Calculated properties

Within DFT-PBEsol, orthorhombic Sc₆NiPd₂Zn₃ in #65 is found to have a theoretical band gap of 0.00 eV.
Within DFT-r2SCAN, tetragonal Hf₂WNi in #123 is found to have a maximum ρλ over the transport axes of 14.2 ×10⁻¹⁶ Ω m².
A neutral manganese vacancy defect (Vac(Mn)) in tetragonal Rb₃Mn₂Cl₇ in #139 (Mn-rich regime) was studied in r2SCAN+U+rVV10, where its total moment difference (final − initial) equals 3 μB.
Within r2SCAN+rVV10, Os(0001) on TaN-ended Ta2N(−12−11) (ε-Fe2N structure) is found to have an interface separation energy of 5.12 J m-2, a work of adhesion (lesser of the work of separation and twice the metal surface energy) of 5.12 J m-2, a contact angle (CA) of 66.1 deg and an equilibrium interface separation d_eq of 2.18 Å.